First-principles data

r2SCAN predicts that monoclinic SnAu5 (#12) has a volume of the conventional unit cell (12 atoms) of 221.4 Å³.
r2SCAN+D4 gives monoclinic Y3LiBr4 (#11) a volume of the conventional unit cell of 427.0 Å³ and a number of formula units Z of 2.